Calculated properties

Crystal, Symmetry, Functional, Result
InAu8Pt, "Cmmm, #65", DFT-r2SCAN, cell volume V (Z = 2) 350.6 Å³
zinc telluride (ZnTe), -, Stillinger-Weber (force field), volume of the conventional unit cell 227.1 Å³; number of formula units Z 4
purple gold (AuAl2), -, SevenNet-l3i5 (machine-learned potential), volume of the conventional unit cell 222.8 Å³; number of formula units Z 4; volume per atom 18.57 Å³
ordered Ca3In1.5Al0.5, "P21/m, #11", DFT-r2SCAN, cell volume V 591.6 Å³; number of atoms in the cell 20
ordered Hf0.5Ti0.5O2, "Pmc21, #26", WC, unit-cell volume (12 atoms) 213.8 Å³
Na3LaO3, Pm-3m, DFT-r2SCAN, volume of the conventional unit cell (7 atoms) 114.9 Å³
Al2GaSb2As, "Imm2, #44", DFT-PBE, cell volume V 334.1 Å³; number of atoms in the cell 12
Cr2Si2O7, "P-31m, #162", r2SCAN+U, unit-cell volume 131.2 Å³; number of atoms in the cell 11
Ge2S3, "P-31m, #162", DFT-HSE06, unit cell volume 288.8 Å³; number of formula units Z 2
Ni2PdPtGe4, "Pm, #6", DFT-PBEsol, unit cell volume (8 atoms) 116.8 Å³
CrCo5Al4, P4/mmm, PET-OMat-S (machine-learned potential), volume of the unit cell 116.0 Å³; number of atoms in the cell 10
HfGeTi2O8, P2, DFT-r2SCAN, volume of the unit cell (12 atoms) 141.7 Å³
NiYbH3, "Pm-3m, #221", DFT-r2SCAN, cell volume 42.40 Å³; number of formula units Z 1; volume per atom 8.480 Å³
Al2PAs, P-4m2, PET-OMat-S (machine-learned potential), volume of the unit cell (4 atoms) 88.62 Å³; volume per atom 22.15 Å³
Mg2ZnO3, Cmmm, MACE-MPA-0 (machine-learned potential), unit cell volume 236.0 Å³; number of atoms in the cell 24; volume per atom 9.834 Å³
AuSbO4, Cmmm, r2SCAN+rVV10, conventional cell volume (Z = 2) 165.0 Å³; volume per atom 13.75 Å³
Pb3Au2, "P63/mmc, #194", AM05, cell volume V 263.6 Å³; number of formula units Z 2
GaLuY6O, "F-43m, #216", SevenNet-l3i5 (machine-learned potential), volume of the unit cell 915.2 Å³; number of formula units Z 4; volume per atom 25.42 Å³
CAl4Cl6O, "R3m, #160", rVV10, "volume of the conventional unit cell (hexagonal axes, Z = 3) 934.9 Å³"
Ga4Ca2Na, "Immm, #71", DFT-r2SCAN, volume of the conventional unit cell (14 atoms) 332.1 Å³
C16H8O8Th, "C2/c, #15", r2SCAN+rVV10, conventional cell volume (132 atoms) 1732 Å³; volume per atom 13.12 Å³
kesterite-type CZTS, -, AM05, unit cell volume 318.2 Å³; number of formula units Z 2
B5N4As, Imm2, DFT-PBEsol, conventional cell volume (Z = 2) 142.9 Å³
IrPdCoO6, "P-31c, #163", r2SCAN+U, unit-cell volume 193.3 Å³; number of atoms in the cell 18